Simulation summary

[a dielectric-dependent hybrid + spin-orbit coupling] β-AlGaO3/β-Al0.75In0.5Ga0.75O3 heterojunction, strained to β-Ga2O3 (001) (remark: this method failed a lab check: barrier for holes): valence band offset of β-AlGaO3 with respect to β-Al0.75In0.5Ga0.75O3 = -0.241 eV
[a dielectric-dependent hybrid + spin-orbit coupling] LaAl0.5Sc0.5O3/K0.5Na0.5TaO3 heterojunction, strained to BaSn0.25Ti0.75O3 (001): valence band offset of LaAl0.5Sc0.5O3 with respect to K0.5Na0.5TaO3 = -0.00307 eV, calculated energy gap of LaAl0.5Sc0.5O3 = 6.21 eV, calculated energy gap of K0.5Na0.5TaO3 = 3.78 eV
[a dielectric-dependent hybrid + spin-orbit coupling] SrSnO3/PbZrO3 heterojunction, strained to SrSnO3 (001): valence band offset of SrSnO3 with respect to PbZrO3 = -1.43 eV, calculated energy gap of SrSnO3 = 4.28 eV, calculated energy gap of PbZrO3 = 3.39 eV
[a dielectric-dependent hybrid + spin-orbit coupling] Ba0.5Pb0.5TiO3/NaNbO3 heterojunction, strained to KTaO3 (001): valence band offset of Ba0.5Pb0.5TiO3 with respect to NaNbO3 = 0.688 eV, calculated energy gap of Ba0.5Pb0.5TiO3 = 2.585 eV, calculated energy gap of NaNbO3 = 3.147 eV
[HSE06 + spin-orbit coupling] InP/HgMgSe (Hg fraction 0.375) heterojunction, strained to InP (110): valence band offset of InP with respect to Hg0.375Mg0.625Se = 0.435 eV, calculated energy gap of InP = 1.38 eV, calculated energy gap of Hg0.375Mg0.625Se = 1.68 eV
[a dielectric-dependent hybrid + spin-orbit coupling] β-(Al0.125Ga0.875)2O3/β-Al1.25In0.5Ga0.25O3 heterojunction, strained to β-(Al0.125Ga0.875)2O3 (−201) (remark: this method failed a lab check: barrier for holes): valence band offset of β-(Al0.125Ga0.875)2O3 with respect to β-Al1.25In0.5Ga0.25O3 = -0.144 eV
[HSE06 + spin-orbit coupling] Al0.125Ga0.875As0.5625P0.4375/GeSn (Sn fraction 0.03125) heterojunction, strained to Ge (110): valence band offset of Al0.125Ga0.875As0.5625P0.4375 with respect to Ge0.96875Sn0.03125 = -0.883 eV, calculated energy gap of Al0.125Ga0.875As0.5625P0.4375 = 1.731 eV, calculated energy gap of Ge0.96875Sn0.03125 = 0.579 eV
[HSE06 + spin-orbit coupling] Zn0.8125Mg0.1875S0.125Se0.875/InAlP (In fraction 0.75) heterojunction, strained to GaAs (110): valence band offset of Zn0.8125Mg0.1875S0.125Se0.875 with respect to In0.75Al0.25P = -0.668 eV, calculated energy gap of Zn0.8125Mg0.1875S0.125Se0.875 = 2.563 eV, calculated energy gap of In0.75Al0.25P = 1.926 eV
[HSE06 + spin-orbit coupling] InAsP (P fraction 0.6875)/Zn0.8125Mg0.1875Se0.4375Te0.5625 heterojunction, strained to InP (110): valence band offset of InAs0.3125P0.6875 with respect to Zn0.8125Mg0.1875Se0.4375Te0.5625 = 0.198 eV, calculated energy gap of InAs0.3125P0.6875 = 1.043 eV, calculated energy gap of Zn0.8125Mg0.1875Se0.4375Te0.5625 = 1.972 eV